BLYP predicts that rhombohedral Tl2PbGeBr6 [R3] has an electron effective mass of 0.45 m₀.
r2SCAN+rVV10 predicts that orthorhombic Ba2GaSnSe5 [Cmc2_1] has a ρλ product along the least favorable axis of 127 ×10⁻¹⁶ Ω m².
r2SCAN shifted to the HSE06 gap gives Cu6TaNbS8 [P-4m2] a computed absorption onset relative to the band gap of 0.50 eV, a photon energy hν at the 10 per micron onset of direct absorption of 3.34 eV, a direct contribution to the absorption coefficient at 589 nm of 0.00 per μm and a maximum theoretical PV efficiency for a 0.5-micrometer-thick absorber (direct absorption only) of 3.1 %.
r2SCAN+rVV10 predicts that rhombohedral Ba8SrSb6 [R-3] has a ΔE(VB1–VB2) of 0.38 eV.
MACE-MPA-0+D3(BJ) (machine-learned potential) gives a sheet of YFBr2 [Immm] (1 layer) a cleaving energy of 0.2 J/m^2.
MS2 gives GaSb [R-3m] (remark: doubtful: it includes the strain energy of another functional's geometry) a relative energy vs. the sphalerite-type polymorph of 82.78 meV per atom.
TM gives LuPdCuSn [F-43m] a computed band gap of 0.0 eV.
r2SCAN+rVV10 gives monoclinic Rb3GdI4Br2 [C2] a hull distance of 68 meV per atom, an energy of cohesion of 3.32 eV per atom, a crystallographic density D_x of 3.72 g/cm³ and a ΔE_f with SOC of -1.751 eV per atom.
r²SCAN predicts that orthorhombic Sr3InAlSn2 [Imm2] has an ε_2^inter(0.5 eV) of 4.2, an ε_2^inter(0.75 eV) of 5.0, an ε_2^inter(1 eV) of 12, an ε_2^inter(1.25 eV) of 10, an ε_2^inter(1.5 eV) of 11 and an ε_2^inter(2 eV) of 16.
r²SCAN predicts that triclinic Rh7Ir4Pt [P-1] has a plasma frequency ω_p of 6.52 eV, an RMS Fermi velocity of 4.61 ×10⁵ m/s, a bulk resistivity × electron mean free path of 5.83 ×10⁻¹⁶ Ω m², a ħω_p,min of 5.60 eV, a maximum plasma energy ħω_p of 7.31 eV and a resistivity–mean free path product along the best axis of 4.82 ×10⁻¹⁶ Ω m².
PBEsol gives trigonal Ba2Au [P-3m1] an intrinsic resistivity at 300 K of 32 μΩ·cm.
r²SCAN gives monoclinic Sr3TeO6 [P2_1/c] (remark: without LO-TO splitting) a highest-frequency Γ mode without LO–TO splitting of 708 1/cm.
r²SCAN gives tetragonal Ta4ZnB [P4/mcc] (remark: metallic, and in good metals electrons carry most of the heat) a Pugh's ratio B/G of 1.67, a longitudinal sound velocity of 5.13 km/s, a sound velocity v_T (shear mode) of 2.96 km/s, a mean sound speed of 3.29 km/s, a Θ_D of 397 K and a minimum lattice thermal conductivity of 1.0 W/mK.
r²SCAN gives tetragonal Ti6ZnAl [P4/mmm] a ratio of absorption cross-section to particle volume for a small sphere suspended in water at wavelengths of 400 to 700 nm of 14 μm²/μm³ and a ratio of absorption cross-section to particle volume for a small sphere suspended in water at wavelengths of 700 to 1350 nm of 4.5 μm²/μm³.
r²SCAN gives monoclinic Sc4AsP2Se [P2/m] an elastic tensor component C46 of 16.9 GPa.
r2SCAN+rVV10 with HSE06 band edges gives a vacancy on the Ga sublattice in cubic ordered Ga0.75Al0.25Sb [P-43m] (in the growth that favours it most) (remark: further charges may be stable) a formation energy E_f of the defect with charge +1 for a Fermi level at the top of the valence band of 2.66 eV, a formation energy E_f of the defect with charge -1 for a Fermi level at the top of the valence band of 2.65 eV, a formation energy E_f of the defect with charge -2 for a Fermi level at the top of the valence band of 2.96 eV and a formation energy E_f of the defect with charge -3 for a Fermi level at the top of the valence band of 3.44 eV.
PBEsol gives the orthorhombic HfSn2GeO8(1 0 0) surface [Cmmm] (9.9 Å film) a surface energy of 1.1 J/m^2.
SevenNet-0 (machine-learned potential) gives cubic ZrP12 [Fm-3m] a formation energy from the elements of 0.6 eV per atom.
r²SCAN gives Ag2B4O7 [P-1] a hull distance of 10 meV per atom, an energy of cohesion of 5.90 eV per atom and a crystallographic density D_x of 4.51 g/cm³.
PET-OMAD-S+D3(BJ) (machine-learned potential) gives InAl3PSb3 [R3m] (-2% uniaxial strain along [11-20]) a volume per atom of 27 Å³ per atom.
r²SCAN gives the trigonal Ni2AuCuSn4(10-10) surface [P-3m1] (3.5 Å film) an average DOS within approximately ±0.2 eV of the Fermi level of 0.606 states/eV per atom.
r2SCAN+U+rVV10 gives cubic Cs2NaFeCl6 a shear modulus of elasticity of 16.0 GPa, a Young's modulus of 40.1 GPa, a transverse contraction ratio of 0.25, a crystallographic density D_x of 3.42 g/cm³, a hydrostatic bulk modulus of 26.9 GPa and a universal anisotropy index A^U of 0.05.
r²SCAN predicts that rhombohedral Ba9W7O27 [R-3m] has a maximum local magnetic moment of 0.65 μ_B, a saturation magnetisation μ_0M_s of 0.00 T, an absolute spin polarisation at the Fermi level of 0.00 % and an energy of the lowest non-ferromagnetic order relative to the ferromagnetic state of -119 meV per magnetic atom.
r2SCAN+U predicts that orthorhombic ordered Ba0.2Sr0.8FeO3 [Cmmm] has a Ba-5d N(E_F) per eV per Ba atom of 0.002, a Sr-4d N(E_F) per eV per Sr atom of 0.002, a Fe-3d N(E_F) per eV per Fe atom of 0.11 and an O-2p N(E_F) per eV per O atom of 0.16.